DFT results

crystal; symmetry; functional; remark; result
TaNi4Au; F-43m; r²SCAN; metallic, and in good metals electrons carry most of the heat; "bulk/shear modulus ratio 2.25; longitudinal sound velocity 5.29 km/s; transverse sound velocity 2.79 km/s; mean sound speed 3.12 km/s; Debye temperature TD 402 K; minimum lattice thermal conductivity 1.1 W/m-K"
Cr4O7; P-1; r²SCAN; -; "largest atomic magnetic moment 2.15 Bohr magnetons; magnetization 1.10 T; magnitude of the spin polarization at the Fermi level 100 %; energy gain of the FM state over the most stable alternative spin configuration 27 meV per magnetic atom"